Simulation summary

SrBAsO5 [P31] | Boltzmann equation in r2SCAN | wave-like tunneling fraction of the lattice thermal conductivity at 300 K from the Boltzmann transport equation with r2SCAN 18.90 % | anisotropy factor κ_lat(max)/κ_lat(min) at T = 300 K from the BTE with the r2SCAN meta-GGA 1.94 | lowest directional κ_L at 300 K (r2SCAN) 1.86 W m-1 K-1 | ⟨Γ/ω⟩ (phonon BTE, r2SCAN, 300 K) 2.61 % | average lattice thermal conductivity at 300 K from the Boltzmann transport equation with r2SCAN 2.44 W m-1 K-1
CaO3 [Aea2] | Boltzmann equation in r2SCAN | wave-like tunneling fraction of the lattice thermal conductivity at 300 K from the Boltzmann transport equation with r2SCAN 13.38 % | anisotropy factor κ_lat(max)/κ_lat(min) at T = 300 K from the BTE with the r2SCAN meta-GGA 1.14 | lowest directional κ_L at 300 K (r2SCAN) 2.76 W m-1 K-1 | ⟨Γ/ω⟩ (phonon BTE, r2SCAN, 300 K) 5.71 % | average lattice thermal conductivity at 300 K from the Boltzmann transport equation with r2SCAN 3.00 W m-1 K-1